Calculated properties

According to vdW-DF2, wurtzite CdS (P6_3mc) has a lattice parameter along the a axis of 4.293 Å and a lattice constant c of 7.006 Å. Measurements on it find a = 4.135 Å (300 K).
According to OFR2, a neutral La vacancy in SrLa2Ag2Al7 (C2/m) (36-atom host supercell, chemical potentials taken from the elemental phases) (remark: doubtful: it includes the strain energy of another functional's geometry) has an energy of formation of 2.69 eV.
According to HISS, MgCd5S2Te4 (P3m1) (under an applied pressure of 3 GPa) has a wavenumber of the lowest-lying optical phonon at the Brillouin zone centre (negative if imaginary) of 18.75 cm-1.
At the r²SCAN level, a defect pair of a Ge-for-La substitution and a Ge-for-La substitution in hexagonal La2O3 shows a metastable E(+2/+1) - E_VBM of 2.74 eV, a metastable E(+1/0) - E_VBM of 1.66 eV, a metastable E(0/−1) - E_VBM of 3.63 eV and a metastable E(−1/−2) - E_VBM of 2.15 eV.